DFT results

Ga4La2Pd3Si (P-4m2) was studied in r2SCAN meta-GGA, where its electronic density of states at the Fermi level N(EF) equals 0.56 per eV per atom.